Computed values

| crystal | space group | theory | result |
|---|---|---|---|
| Sr4Bi2O | I4/mmm | r2SCAN+rVV10 | percent change of axes for 1 percent of volume (a) 0.31; percent change of axes for 1 percent of volume (c) 0.38 |
| wolframite-type GaTaO4 | No. 13 | r²SCAN | percent change of axes for 1 percent of volume (a) 0.30; percent change of axes for 1 percent of volume (b) 0.39; percent change of axes for 1 percent of volume (c) 0.31 |